Computed values

r²SCAN predicts that In5Pt2Mg4 [P2/m, monoclinic] has a spectral width of the indefinite-permittivity range of 0.00 eV and a mean imaginary part of the interband dielectric function from 800 to 2500 nm of 70.
r²SCAN predicts that Mg5Ca [P6/mmm, hexagonal] has a spectral width of the indefinite-permittivity range of 0.00 eV and a mean imaginary part of the interband dielectric function from 800 to 2500 nm of 37.